1. Mg4S3Te (R3m): LDA+U volume of the unit cell (hexagonal axes, 24 atoms) 582.3 Å³, volume per atom 24.26 Å³
2. YGe$_5$ (yttrium germanide) (Cmmm): r2SCAN unit cell volume (24 atoms) 489.1 Å³
3. Ni$_7$B (nickel boride) (P4/mbm): r2SCAN unit cell volume (Z = 8) 629.1 Å³
4. intermetallic LaAu$_2$In$_2$ (I4/mmm): PBEsol cell volume V 233.7 Å³, number of formula units Z 2, volume per atom 23.37 Å³
5. elpasolite caesium sodium bismuth chloride: LAK unit-cell volume (40 atoms) 1269 Å³
6. LuHf2In5 (Cmmm): r2SCAN conventional cell volume 359.4 Å³, number of atoms in the cell 16
7. CdZn4S5 (I-4m2): PET-OMAD-S (machine-learned potential) cell volume V 404.7 Å³, number of atoms in the cell 20
8. Bi4Sb2Se3 (P-3m1): HSE06+D3 conventional cell volume 269.9 Å³, number of formula units Z 1, volume per atom 29.99 Å³
9. cristobalite-type boron orthophosphate: rev-vdW-DF2 unit-cell volume 125.2 Å³, number of atoms in the cell 12, volume per atom 10.43 Å³
10. intermetallic TaCu (Pm-3m): MS2 conventional cell volume 29.17 Å³, number of formula units Z 1, volume per atom 14.58 Å³
11. LaZn$_2$PN$_4$ (I-42m): r²SCAN+rVV10 unit cell volume (Z = 2) 189.1 Å³, volume per atom 11.82 Å³
12. Rb$_3$TiBr$_7$ (rubidium titanium bromide) (Cm): r²SCAN+rVV10 cell volume V (Z = 2) 783.9 Å³
13. WZ indium monophosphide: HSE06 unit-cell volume 102.8 Å³, number of atoms in the cell 4
14. intermetallic ZrMnPt$_2$ (Pmmm): r2SCAN (remark: not the ground state) unit-cell volume 65.61 Å³, number of formula units Z 1
15. antifluorite Rb2S (Fm-3m): PBEsol volume of the unit cell (12 atoms) 450.4 Å³
16. Rh$_4$ZnGe$_2$ (rhodium zinc germanide) (P4/mmm): PBEsol cell volume (Z = 1) 98.94 Å³
17. SnGe2 (C2/m): PBE+D3 cell volume 334.3 Å³, number of formula units Z 4
18. intermetallic Ta$_3$Nb (Fm-3m): MACE-MPA-0 (machine-learned potential) conventional cell volume 292.2 Å³, number of atoms in the cell 16, volume per atom 18.26 Å³
19. Al$_6$N$_5$As (R3): r2SCAN unit cell volume (hexagonal axes) 430.9 Å³, number of atoms in the cell 36
20. Ti$_2$P$_4$Se (P-6m2): PET-OMAD-S (machine-learned potential) unit cell volume (7 atoms) 154.0 Å³, volume per atom 21.99 Å³
21. Ba$_2$Ca$_2$P$_2$Te (R-3m): r²SCAN+rVV10 conventional cell volume (hexagonal axes) 714.4 Å³, number of atoms in the cell 21
22. Cd$_4$Te$_3$Se (P-43m): revPBE+D3(BJ) volume of the conventional unit cell 262.8 Å³, number of formula units Z 1
23. Fe2Co2H (I4/mmm): r2SCAN unit cell volume 96.50 Å³, number of formula units Z 2, volume per atom 9.650 Å³
24. NbMoB (niobium molybdenum boride) (Cmcm): PET-OMat-S (machine-learned potential) unit cell volume 156.0 Å³, number of formula units Z 4, volume per atom 13.00 Å³
25. MgRhPdGe (magnesium rhodium palladium germanide) (F-43m): r2SCAN volume of the conventional unit cell 231.7 Å³, number of formula units Z 4, volume per atom 14.48 Å³
26. Zr$_4$GaB (zirconium gallium boride) (P4/mcc): optPBE-vdW conventional cell volume (12 atoms) 223.1 Å³
27. CsLaNb2O7 (P4/mmm): PBEsol unit cell volume 169.9 Å³, number of formula units Z 1
28. intermetallic Cu$_3$Rh$_2$PtNi$_2$ (Cm): PBEsol unit cell volume (Z = 2) 195.9 Å³
29. CdIn2Se4 (P-42m): HSE06+D3 unit cell volume 193.3 Å³, number of formula units Z 1, volume per atom 27.62 Å³
30. Mg$_3$Nb$_6$O$_{11}$ (magnesium niobium oxide) (P-3m1): r²SCAN+rVV10 cell volume V (Z = 1) 235.0 Å³, volume per atom 11.75 Å³
31. CSe (Pnma): r²SCAN+rVV10 unit-cell volume (Z = 4) 213.6 Å³
32. intermetallic YbZnSn (P6$_3$mc): MACE-MPA-0 (machine-learned potential) cell volume V 140.0 Å³, number of atoms in the cell 6